Computed values

La₄Cu₄O₄Se₃S [No. 99] was studied in DFT-r2SCAN, where its elastic modulus c11 equals 153 GPa, its elastic modulus c12 equals 65.2 GPa, its elastic modulus c13 equals 57.9 GPa, its elastic modulus c33 equals 103 GPa, its elastic modulus c44 equals 34.7 GPa and its elastic modulus c66 equals 62.5 GPa. Within DFT-r2SCAN, KBa₂P₅O₁₅ [No. 7] is found to have a highest polar longitudinal optical phonon frequency of 1309 cm⁻¹. Within DFT-r2SCAN, SbB₃O₆ [No. 36] is found to have a formation energy of -2.24 eV atom⁻¹. Sr3PuO6 [R-3] was studied in DFT-r2SCAN, where its formation energy relative to the convex hull equals 0.0 meV per atom, its cohesion energy equals 5.64 eV atom⁻¹, its D_calc equals 5.79 g/cc and its formation energy with SOC equals -3.124 eV atom⁻¹. As measured, Sr3PuO6 (phase not stated) has a formation enthalpy of -3042.1 kJ/mol (single crystal, 298.15 K). Ce₄N₂Se₃ [No. 62] was studied in DFT-r2SCAN, where its splitting between the top valence band and the next same-spin band equals 0.00 eV and its energy separation between the spin-up and spin-down valence-band maxima equals 1.45 eV. HgCd₄Te₅ [No. 160] (at 300 K) was studied in r2SCAN+rVV10, where its lattice thermal conductivity (k_L) equals 1.3 W/mK, its monoisotopic lattice thermal conductivity equals 1.3 W/mK, its κ_L at 100 nm grain size equals 0.98 W/mK, its thermal diffusivity α (lattice only) equals 1.1 mm²/s, its isochoric heat capacity Cv equals 1.17 MJ/(m³ K) and its heat-capacity-weighted anharmonic phonon linewidth as a percentage of frequency equals 4.7. The neutral Cu vacancy in Ba₂CuO₂Cl [No. 166] (Cu-rich) was studied in DFT-r2SCAN, where its formation energy of the unrelaxed defect equals 2.68 eV and its net moment change equals 1 μB. ZrTiPt₂Sn₂ [No. 6] was studied in DFT-r2SCAN, where its average Bader volume per Zr atom equals 14.6 Å³, its average Bader volume per Ti atom equals 11.3 Å³, its average Bader volume per Pt atom equals 26.9 Å³ and its average Bader volume per Sn atom equals 22.3 Å³. SrCrN₂ [No. 14] was studied in DFT-r2SCAN, where its EFG V_zz (Sr) equals -6.52 ×10²¹ V/m², its quadrupole asymmetry parameter for strontium equals 0.42, its magnitude of C_Q(Sr) equals 48.1 MHz, its highest Sr NQR frequency equals 7.90 MHz, its EFG V_zz (Cr) equals -2.93 ×10²¹ V/m² and its quadrupole asymmetry parameter for chromium equals 0.85. Holes in the valence band of Sn₂S₃ [No. 11] was studied in HSE06 + SOC, where its peak relaxation-time-normalized power factor at 900 K equals 31 ×10¹⁰ W/(m K² s). Ca12Co7FeO24 [P2] was studied in r2SCAN+U, where its formation energy equals -2.40 eV atom⁻¹. AgScP₂O₇ [No. 5] was studied in DFT-r2SCAN, where its m*_h (23° off [101]) equals 1.8 mₑ and its b-axis hole effective mass equals 3.2 mₑ. Within DFT-r2SCAN, Rb₂AgCaF₆ [No. 123] is found to have a Curie–Weiss temperature of 298 K. La₅Co₂Pt [No. 140] was studied in DFT-r2SCAN, where its Co spin moment magnitude (with SOC) equals 0.61 μB. Ca₂NiCu₃Ge₄ [No. 115] was studied in DFT-r2SCAN, where its incompressibility equals 91 GPa. Ba₂Pd₆SiP [No. 166] was studied in DFT-r2SCAN, where its EFG V_zz (Ba) equals -4.71 ×10²¹ V/m², its quadrupole asymmetry parameter for barium equals 0.00, its magnitude of C_Q(Ba) equals 26.9 MHz, its highest Ba NQR frequency equals 13.4 MHz, its EFG V_zz (Si) equals -5.47 ×10²¹ V/m² and its quadrupole asymmetry parameter for silicon equals 0.00. Within DFT-r2SCAN, PbY₂NpO₈ [No. 65] is found to have a formation energy relative to the convex hull of 52 meV per atom, a cohesion energy of 6.04 eV atom⁻¹, a D_calc of 7.14 g/cc and a formation energy with SOC of -2.867 eV atom⁻¹. A (010)-oriented surface of TaNi₃ [No. 59] (terminated by 2 Ni, with TaNi beneath and, on the other side, TaNi-terminated, with 2 Ni beneath) was studied in DFT-r2SCAN, where its surface energy γ̄ (mean of top and bottom surfaces) equals 2.94 J/m2 and its average of the principal surface stresses (mean of both faces, tension positive) equals 2.1 N/m. Within DFT-r2SCAN, SrCuF₆ [No. 2] is found to have a m_e* at 2° from [11̄0] of 2.0 mₑ and an effective electron mass at 20° to the c direction of 12 mₑ. a MgF₂(100)/La₂Hf₂O₇(110) heterostructure was studied in r2SCAN+rVV10 with HSE06 band edges, where its valence band offset ΔE_v (positive if lower in La₂Hf₂O₇) equals -3.80 eV and its conduction band offset ΔE_c (positive if lower in La₂Hf₂O₇) equals -0.07 eV. Within DFT-HSE06, Ge on C's site next to Ge on C's site in C [Fd-3m] is found to have an E_bind for Ge_C× + Ge_C× + h⁺ ⇌ (Ge_C–Ge_C)• (> 0 is attractive) of -2.18 eV and an E_bind for Ge_C× + Ge_C× ⇌ (Ge_C–Ge_C)× (> 0 is attractive) of -2.74 eV. TaCoGe [No. 62] was studied in DFT-r2SCAN, where its absorption cross section per particle volume (C_abs/V) for a small sphere immersed in water, 400 to 700 nm equals 12 μm²/μm³ and its absorption cross section per particle volume (C_abs/V) for a small sphere immersed in water, 700 to 1350 nm equals 3.9 μm²/μm³. Y2Ag4Zn3 [Fmmm] was studied in DFT-r2SCAN, where its average volume per atom equals 18.6 Å^3/atom. LaZr2Cu [P4mm] was studied in DFT-r2SCAN, where its average Bader volume per La atom equals 26.9 Å³, its average Bader volume per Zr atom equals 22.8 Å³ and its average Bader volume per Cu atom equals 21.2 Å³. Within DFT-r2SCAN, B20-type MnGe is found to have an average volume per atom of 14.4 Å^3/atom. Within PBEsol+DMFT, VAsSiO [No. 51] is found to have a maximum dynamically screened moment of a d shell in the paramagnetic state of 1.692 μB and a maximum instantaneous local moment of a d shell of 2.362 μB. Y₅CSe₄ [No. 139] was studied in DFT-r2SCAN, where its real part of the relative permittivity at 633 nm equals 4.2 and its imaginary part of the dielectric function at 633 nm equals 3.9. CdZn₃S₄ [No. 115] (on the lattice of CdZn3Se4) was studied in PET-MAD-S 1.6 (machine-learned potential), where its frequency of the lowest Γ-point optical mode (negative values denote imaginary frequencies) equals 57.79 cm⁻¹. Within MACE-MPA-0+D3(BJ) (machine-learned potential), InGaS₃ [No. 36] (-1% uniaxial strain along [100]) is found to have a frequency of the lowest Γ-point optical mode (negative values denote imaginary frequencies) of 45.33 cm⁻¹. Within DFT-r2SCAN, the neutral F vacancy (10-fold site) in K₂ThF₆ [No. 189] (27-atom cell, from the pure elements) is found to have a defect formation enthalpy ΔH_f of 6.66 eV. LaCoPO [No. 129] was studied in r2SCAN + SOC, where its μ_orb of Co (spins ∥ a) equals 0.012 μB. C₁₆H₁₅N₃O [No. 4] was studied in r2SCAN+rVV10, where its number of 2p electrons per carbon atom in filled states equals 2.8, its carbon 2p band centre (filled states only, valence band top at zero) equals -4.53 eV, its number of 1s electrons per hydrogen atom in filled states equals 0.7, its hydrogen 1s band centre (filled states only, valence band top at zero) equals -5.22 eV, its number of 2p electrons per oxygen atom in filled states equals 4.6 and its oxygen 2p band centre (filled states only, valence band top at zero) equals -3.04 eV.